We ran r2SCAN on Al7 N8 Y1 in No. 8 and found that its Frohlich mass (hole) is 5.9 m_e and its Frohlich mass (electron) is 0.30 m_e.